Simulation summary

r2SCAN run on MnCu4 (space group I4/m) finished: elastic stiffness C16 = -26.3 GPa
r2SCAN run on Sc2ZrNiCu2Al3 (space group Amm2) finished: elastic stiffness C44 = 59.5 GPa, elastic stiffness C55 = 90.3 GPa, elastic stiffness C66 = 88.4 GPa
r2SCAN run on La6RuIr2Pd (space group R3) finished: elastic stiffness C15 = 2.4 GPa
r2SCAN run on LaAgAl6 (space group P4/mmm) finished: elastic stiffness C11 = 113 GPa, elastic stiffness C12 = 46.3 GPa, elastic stiffness C13 = 63.1 GPa, elastic stiffness C33 = 140 GPa, elastic stiffness C44 = 48.2 GPa, elastic stiffness C66 = 35.5 GPa
r2SCAN run on Ta2VC2 (space group C2/m) finished: elastic stiffness C11 = 517 GPa, elastic stiffness C12 = 94.8 GPa, elastic stiffness C13 = 162 GPa, elastic stiffness C22 = 605 GPa, elastic stiffness C23 = 137 GPa, elastic stiffness C33 = 419 GPa
r2SCAN run on Ta4NbRu (space group Cmmm) finished: elastic stiffness C44 = 88.0 GPa, elastic stiffness C55 = 114 GPa, elastic stiffness C66 = 75.3 GPa
r2SCAN run on FeRu3Al4 (space group I4/mmm) finished: elastic stiffness C11 = 370 GPa, elastic stiffness C12 = 79.6 GPa, elastic stiffness C13 = 129 GPa, elastic stiffness C33 = 338 GPa, elastic stiffness C44 = 101 GPa, elastic stiffness C66 = 92.2 GPa
r2SCAN run on Mg2CrGa3 (space group Cmcm) finished: elastic stiffness C44 = 45.4 GPa, elastic stiffness C55 = 24.1 GPa, elastic stiffness C66 = 60.2 GPa